We ran r2SCAN+rVV10 on C7H13EuN2O12 (P-1, no. 2) and found that its net spin moment is 0.2 μB/atom.
When La3Ag2Zn2Si4 (Immm, no. 71) is calculated with r2SCAN meta-GGA, the number of 5d electrons per lanthanum atom in filled states is 2.4, the band center ε_5d − E_F of occupied La states is -2.20 eV, the number of 4f electrons per lanthanum atom in filled states is 0.1, the band center ε_4f − E_F of occupied La states is -1.84 eV, the number of 4d electrons per silver atom in filled states is 9.7 and the band center ε_4d − E_F of occupied Ag states is -5.28 eV.
When Ba on Si's site in diamond cubic Si (Fd-3m) (in the growth that favours it most) is calculated with r2SCAN with HSE06 band edges, the energy of defect formation with the Fermi level at the gap centre is 4.65 eV.
When TiMnPtAl (F-43m, no. 216) (at 300 K) is calculated with r2SCAN meta-GGA, the third-order anharmonic force in classically sampled thermal configurations as a percent of the harmonic force is 10, the percentage contribution of four-phonon processes to the scattering of heat-carrying phonons is 2 and the percentage of κ_lat carried by phonon coherences is 0.00.
We ran DFT (PBEsol) on Hg4Be3Se2Te5 (R3m) and found that its elastic constant C44 is 17.92 GPa, its Poisson's ratio (Hill) is 0.339, its polycrystalline P-wave velocity is 3.207 km s⁻¹, its polycrystalline transverse sound velocity is 1.582 km s⁻¹ and its elastic Debye temperature θ_D is 175.5 K.
When C3H15Cl3MnNO3P (P21) is calculated with r2SCAN+rVV10, the energy above the ground-state hull is 58 meV per atom, the cohesive energy E_c is 3.81 eV/atom and the density is 1.85 g/cm^3.
We ran r2SCAN+U on rhodonite (MnSiO3) (P-1) and found that its rms displacement u_rms of Mn along [100] at T = 298 K is 0.092 Å, its Mn rms displacement from equilibrium along b, ⟨u_b²⟩^(1/2), at 298 K is 0.090 Å, its Mn c-axis RMS displacement at 298 K is 0.090 Å, its rms displacement u_rms of Si along [100] at T = 298 K is 0.071 Å, its Si rms displacement from equilibrium along b, ⟨u_b²⟩^(1/2), at 298 K is 0.073 Å and its Si c-axis RMS displacement at 298 K is 0.070 Å.
When Ti4Mn3Al (R-3m, no. 166) is calculated with r2SCAN meta-GGA, the net spin moment is 0.5 μB/atom.